AmClO [P4/nmm, No. 129] / DFT (r2SCAN) / energy above hull: 0.0 meV/atom / cohesive energy: 5.11 eV/atom / states at Fermi level: 0.33 per eV per atom / unenhanced Sommerfeld coefficient: 2.37 mJ/(mol K²) / density: 8.93 g/cm³ / formation energy with spin-orbit coupling: -3.025 eV/atom [experiment: density 8.96 g/cm³ (tetragonal, 298 K), formation enthalpy -949.8 kJ/mol (298.15 K, critically assessed value from equilibrium constants, gas-solid equilibrium)]
erbium nickel silicide (ErNi5Si3) [Pnma, No. 62] / DFT (r2SCAN) / energy above hull: 0.0 meV/atom / states at Fermi level: 0.43 per eV per atom / unenhanced Sommerfeld coefficient: 9.09 mJ/(mol K²) / density: 7.95 g/cm³